Computed values

| Formula | Space group | Method | Conventional cell volume (Z = 2) [Å³] |
|---|---|---|---|
| Ti4SnN2O | Amm2, No. 38 | DFT (PBEsol) | 188.2 |